Within r2SCAN, K$_{2}$Po (Fm$\bar{3}$m) is found to have a lattice parameter a of 8.361 Å. Cs2Be3Se4 (Ibam) was studied in r2SCAN, where its EFG tensor eigenvalue V$_{zz}$ for Cs equals -7.66 ×10²¹ V/m², its EFG asymmetry parameter η at the Cs site equals 0.22, its modulus of the cesium nuclear quadrupole coupling e²Qq/h equals 0.635 MHz, its highest ν$_{NQR}$(Cs) equals 0.135 MHz, its EFG tensor eigenvalue V$_{zz}$ for Se equals 7.03 ×10²¹ V/m² and its EFG asymmetry parameter η at the Se site equals 0.96. Within r2SCAN, a (100) slab of CaAu$_{2}$GaGe (P4/nmm) (6.4-Å-thick slab) is found to have a surface energy per unit area of 0.89 J/m2. ZrMn$_{2}$O$_{6}$ (P$\bar{3}$1m) (P = 7.5 GPa) was studied in HSE06 (remark: not the ground state), where its softest optical mode frequency at q = 0 (negative if unstable) equals 213.6 cm^-1. Within revTPSS, HfTiAsSb (P6$_{3}$mc) is found to have a ΔE$_{f}$ of -0.68 eV per atom. Within r2SCAN, Sr3Al4O9 (P-1) is found to have a u$_{rms}$(O) along a at 298 K of 0.099 Å, an rms displacement of O along the b axis at 298 K of 0.094 Å and an rms displacement of O along c at 298 K of 0.096 Å. Within r2SCAN, Hf$_{2}$FeIr$_{5}$B$_{2}$ (P4/mbm) is found to have a modulus of elasticity in shear of 134 GPa and a Young's modulus E of 347 GPa. Within r2SCAN+U shifted to the HSE06 gap, Na$_{2}$VO(SO$_{4}$)$_{2}$ (P2$_{1}$2$_{1}$2$_{1}$) is found to have an index of refraction for a-polarized light (589 nm) of 1.61, a real part of the refractive index for E ∥ b at 589 nm of 1.66 and a refractive index n$_{c}$ at 589 nm of 1.69. La$_{3}$PoI$_{7}$ (P3m1) was studied in r2SCAN+rVV10, where its ΔE$_{f}$ equals -1.65 eV per atom. NbO (Pm-3m) was studied in r2SCAN, where its softest optical mode frequency at q = 0 (negative if unstable) equals 132.9 cm^-1. Within PET-OMAD-S (machine-learned potential), KNaS (Pnma) is found to have a softest optical mode frequency at q = 0 (negative if unstable) of -88.50 cm^-1. Ca$_{3}$Au$_{3}$Ge (C2/m) was studied in r2SCAN, where its cell volume per atom equals 23.9 Å^3/atom. HfTiSi$_{4}$ (Amm2) was studied in r2SCAN, where its D$_{calc}$ equals 6.17 g/cc, its E$_{compound}$ − E$_{competing}$ phases equals 11 meV per atom, its cohesive energy of the solid equals 5.50 eV per atom and its total DOS at the Fermi energy equals 0.19 per eV per atom. Within r2SCAN, NbWPt$_{6}$ (P$\bar{6}$m2) is found to have a modulus of elasticity in shear of 112 GPa, a Young's modulus E of 296 GPa, a Poisson ratio (ν) of 0.33, a D$_{calc}$ of 19.4 g/cc, a hydrostatic bulk modulus of 286 GPa and an elastic anisotropy (universal index) of 0.27. Sc$_{2}$RuPd (P4/mmm) was studied in PBEsol, where its cell volume per atom equals 16.6 Å^3/atom. Within r2SCAN, Zr2Pd2Cu2InGa (P-4m2) is found to have a 5s orbital population per In atom (occupied states) of 1.1, a centroid of the occupied In 5s PDOS (E$_{F}$ = 0) of -6.46 eV, a 5p orbital population per In atom (occupied states) of 2.6, a centroid of the occupied In 5p PDOS (E$_{F}$ = 0) of -2.96 eV, a 4s orbital population per Ga atom (occupied states) of 1.2 and a centroid of the occupied Ga 4s PDOS (E$_{F}$ = 0) of -6.97 eV.